Computed values

Calculations on LaNiO2 (space group P4/mmm) with r2SCAN+U yield a states at the Fermi level per eV per atom of its element (La 5d) of 0.035, a states at the Fermi level per eV per atom of its element (La 4f) of 0.006, a states at the Fermi level per eV per atom of its element (Ni 3d) of 0.35 and a states at the Fermi level per eV per atom of its element (O 2p) of 0.006.

With r2SCAN meta-GGA, we obtain for intermetallic ScCrRh6 (space group P4/mmm) a states at the Fermi level per eV per atom of its element (Sc 3d) of 0.34, a states at the Fermi level per eV per atom of its element (Cr 3d) of 1.10 and a states at the Fermi level per eV per atom of its element (Rh 4d) of 0.85.

Calculations on intermetallic Hf3Mn2In3 (space group P-62m) with r2SCAN+SOC yield an orbital moments (spins along a, Mn) of -0.011 μB.

With r2SCAN+rVV10, we obtain for Rb2LiRhCl6 (space group P-3m1) a hole mass (in the ab plane) of 4.8 m_e and a hole mass (along c) of 2.7 m_e.